Computed values

Crystal, Symmetry, Theory, Theoretical least direct gap [eV], Theoretical band gap with spin-orbit coupling [eV]
Bi₂CuS₆U, R3, r²SCAN+rVV10, 1.30, 0.86